Task: estimate the DFT-PBEsol result for In₅As₄Sb [I4̄m2].
Answer: unit cell volume 588.4 Å³ and number of atoms in the cell 20

Q: What does DFT-r2SCAN give for LiAlSe₂O₈ [C2]?
A: The unit-cell volume (Z = 2) is 351.6 Å³ and the volume per atom is 14.65 Å³.

Task: estimate the r2SCAN+rVV10 result for VPdCuP2 [P-4m2].
Answer: unit cell volume (5 atoms) 79.80 Å³

Task: estimate the DFT-PBEsol result for intermetallic CaIr₂RhAl₄ [R3̄m].
Answer: volume of the unit cell (hexagonal axes, Z = 3) 393.5 Å³

Q: What does DFT-PBEsol give for tantalum niobium nitride (TaNbN₂) [Imm2]?
A: The cell volume (8 atoms) is 85.18 Å³ and the volume per atom is 10.65 Å³.

Q: What does r2SCAN+rVV10 give for C12H24INaO6 [R-3]?
A: The unit cell volume (hexagonal axes, Z = 3) is 1200 Å³.

Task: estimate the PBEsol+D3 result for zincblende MgSe.
Answer: cell volume 207.8 Å³ and number of atoms in the cell 8

Q: What does revTPSS give for LiSbSe₂ [Pmmn]?
A: The volume of the unit cell is 182.3 Å³ and the number of formula units Z is 2.

Task: estimate the MACE-MPA-0 (machine-learned potential) result for MgHgTe2 [Amm2].
Answer: cell volume 584.6 Å³, number of formula units Z 4 and volume per atom 36.54 Å³

Task: estimate the DFT-PBEsol result for SnSi2Ge3 [Imm2].
Answer: unit cell volume 280.3 Å³ and number of atoms in the cell 12

Q: What does DFT-PBEsol give for MnNi2Al [Fm-3m]?
A: The cell volume is 186.3 Å³ and the number of atoms in the cell is 16.

Q: What does DFT-PBEsol give for AgGaSe2 [P42/m]?
A: The volume of the unit cell is 237.1 Å³, the number of formula units Z is 2 and the volume per atom is 29.64 Å³.

Task: estimate the PET-OMat-S (machine-learned potential) result for B2PSb [P-4m2].
Answer: unit-cell volume 59.21 Å³ and number of formula units Z 1

Q: What does rev-vdW-DF2 give for SeO2 [P212121]?
A: The cell volume V (Z = 4) is 173.9 Å³.

Q: What does DFT-PBEsol give for cobalt palladium arsenide (CoPdAs) [F4̄3m]?
A: The volume of the conventional unit cell is 174.4 Å³ and the number of formula units Z is 4.

Q: What does MACE-MPA-0+D3(BJ) (machine-learned potential) give for Au₂BrI [P4₂cm]?
A: The unit cell volume (8 atoms) is 241.0 Å³.

Q: What does r2SCAN+rVV10 give for C₁₁H₂₂INO₂ [P2₁]?
A: The unit cell volume (74 atoms) is 640.8 Å³.

Q: What does SevenNet-0 (machine-learned potential) give for zinc gallium oxide (Zn₃GaO₄) [I4̄2m]?
A: The cell volume is 207.1 Å³, the number of formula units Z is 2 and the volume per atom is 12.95 Å³.

Task: estimate the WC result for intermetallic LaSn [Pm3̄m].
Answer: volume of the unit cell (2 atoms) 59.59 Å³

Q: What does PBE+U give for scandium chromium zinc oxide (ScCr₃ZnO₈) [P6₃mc]?
A: The volume of the unit cell (26 atoms) is 291.5 Å³.

Task: estimate the DFT-r2SCAN result for Sc₈Te₅S₃Se₂ [P1].
Answer: cell volume 436.2 Å³ and number of formula units Z 1

Q: What does r2SCAN+U+rVV10 give for NH₄VCl₄ [I4₁/a]?
A: The unit cell volume (40 atoms) is 704.4 Å³.

Task: estimate the DFT-r2SCAN result for Ac3VN5 [I4/mcm].
Answer: volume of the unit cell 593.3 Å³ and number of atoms in the cell 36

Q: What does HSEsol give for HgSiS₂F₆ [P1̄]?
A: The volume of the conventional unit cell is 149.8 Å³ and the number of formula units Z is 1.